AlTiO3 [R3c, #161] / SevenNet-l3i5 (machine-learned potential) / unit cell volume (hexagonal axes, Z = 6): 292.0 Å³
Na2GeS3 [P2_1/c, #14] / r2SCAN meta-GGA / conventional cell volume (Z = 4): 560.2 Å³
Al4P2AsSb [Pmm2, #25] / PET-OMat-S (machine-learned potential) / unit-cell volume: 188.8 Å³ / number of formula units Z: 1
AlMo [P4/nmm, #129] / OFR2 / volume of the unit cell: 60.27 Å³ / number of atoms in the cell: 4 / volume per atom: 15.07 Å³
Sc4B3Bi [Cm, #8] / r2SCAN meta-GGA / unit cell volume (Z = 20): 2686 Å³ / volume per atom: 16.79 Å³
Ir5Sn2 [P4/mmm] / r2SCAN meta-GGA / unit cell volume: 119.2 Å³ / number of formula units Z: 1
CdZr4N3 [P63/mmc] / r2SCAN meta-GGA / volume of the conventional unit cell (Z = 2): 235.8 Å³
CoFe [R-3m, #166] / DFT (PBEsol) / unit cell volume (hexagonal axes, 6 atoms): 64.37 Å³